1. ZrScP₂ (space group C2/m): HSE cell volume (8 atoms) 146.7 Å³
2. NbTlO₃ (space group R3m): r²SCAN cell volume (hexagonal axes, Z = 3) 207.9 Å³, volume per atom 13.86 Å³